Simulation summary

formula & symmetry & case & functional & result & observed \\
\hline
rhombohedral Bi2Te3 & R-3m & -1.5% uniaxial deformation along [11-20] & r2SCAN+D3(BJ) & lattice constant c 31.57 Å; density 7.646 g/cm³; mean distance to the nearest neighbour 3.090 Å; shortest distance from Bi to its first shell of neighbours 3.051 Å; longest distance from Bi to its first shell of neighbours 3.252 Å; mean transverse strain 0.503 % & unstrained Bi2Te3 (hexagonal, R-3m): density 7.74 g/cm³ (298 K); unstrained Bi2Te3 (rhombohedral, R-3m): a = 4.384, c = 30.45 Å (X-ray powder diffraction) \\
Br24Cs16Hg7I8Pb & Cm & - & HSEsol & net magnetic moment 0.00 μB per atom & - \\